Computed values

Compound, Symmetry, Method, Density of states at the Fermi level [per eV per atom]
Y11Mg9Pd4, Cmmm, r2SCAN, 0.88
Bi2Sc3, P4/m, r2SCAN+rVV10, 0.72
Mn4Al11, P-1, r2SCAN, 0.30
Sn3Ga4Sr11, Fm-3m, r2SCAN, 0.41
AlGaCa6, I4/mmm, r2SCAN, 0.79
Ag5Au2Bi, Immm, r2SCAN, 0.28
Sc2NiPtC, P4/mmm, r2SCAN, 0.53
In2SrGe, P21/m, r2SCAN, 0.27
Ru5VHf4, P4/mmm, r2SCAN, 0.28
Ca2RhZn, P21/m, r2SCAN, 0.36
La10Ge3Se7, C2/m, r2SCAN+rVV10, 0.38
RhRuMgPu, F-43m, r2SCAN, 1.29